Computed values

Formula; Symmetry; Method; Hole effective mass (harmonic mean over directions) [m_0]; VRH shear modulus G [GPa]; Young's modulus E in the Hill approximation [GPa]; Elastic constant C11 [GPa]; Elastic constant C12 [GPa]
N2ScY; P3m1; DFT (PBEsol); 0.445; 50.80; 136.1; 193.8; 149.9